DFT results

Q: What does r2SCAN+rVV10 give for Li2TlNp3Se6 (C2/m)?
A: The number of electrons in occupied 6s states per Tl atom is 1.9, the band center ε_6s − E_VBM of occupied Tl states is -4.60 eV, the number of electrons in occupied 6p states per Tl atom is 1.1, the number of electrons in occupied 6d states per Np atom is 1.9, the number of electrons in occupied 5f states per Np atom is 4.2 and the band center ε_5f − E_VBM of occupied Np states is -0.80 eV.

Task: estimate the r²SCAN result for anorthite (CAS2) (P-1).
Answer: conduction-band Fröhlich electron–phonon coupling constant 2.88, electron polaron binding energy 176 meV, polaron mass for electrons 0.86 m_0 and mean energy of the longitudinal polar phonons 59 meV

Experimentally, CeO2 (Fm-3m) has a static permittivity of 26 (bulk).
Task: estimate the LDA+U result for ceria (cerium dioxide) (Fm-3m).
Answer: low-frequency dielectric constant 21.9

Task: estimate the DD-RSH-CAM result for a F_S center in LaSbS2Br2 (P21/c) (Wyck. 4e, frac. coords [0.16, 0.07, 0.81]).
Answer: (+/0) level relative to the valence band maximum 1.88 eV and (+/0) level's depth below the conduction band minimum 1.61 eV